First-principles data

Q: What does DFT-r2SCAN give for Y₃ZnS₂ (Immm)?
A: The rigidity modulus is 48 GPa and the Young modulus is 120 GPa.

Task: estimate the r2SCAN+U result for MgV₄O₈ (C2).
Answer: rigidity modulus 60.1 GPa, Young modulus 157 GPa, ν 0.30, theoretical density 4.06 g/cm^3, inverse volume compressibility 131 GPa and universal elastic anisotropy index 0.48

Q: What does r2SCAN+rVV10 give for Ag₂InAlSe₄ (I4̄)?
A: The rigidity modulus is 13.6 GPa, the Young modulus is 37.9 GPa, the ν is 0.39, the theoretical density is 5.40 g/cm^3, the inverse volume compressibility is 56.7 GPa and the universal elastic anisotropy index is 0.69.

Q: What does DFT-r2SCAN give for ScRu₂RhC (P4/mmm)?
A: The rigidity modulus is 143 GPa, the Young modulus is 361 GPa, the ν is 0.26, the theoretical density is 9.01 g/cm^3, the inverse volume compressibility is 248 GPa and the universal elastic anisotropy index is 0.17.